Task: estimate the MACE-MPA-0 (machine-learned potential) result for Ga2Ni2ScCa (P-3m1).
Answer: incompressibility 65 GPa

Q: What does r2SCAN give for Zn3Er (Pnma)?
A: The incompressibility is 85 GPa.